First-principles data

r2SCAN gives orthorhombic MnRu5Al6 (No. 71) an elastic stiffness constant C11 of 368 GPa, an elastic stiffness constant C12 of 109 GPa, an elastic stiffness constant C13 of 108 GPa, an elastic stiffness constant C22 of 308 GPa, an elastic stiffness constant C23 of 147 GPa and an elastic stiffness constant C33 of 357 GPa.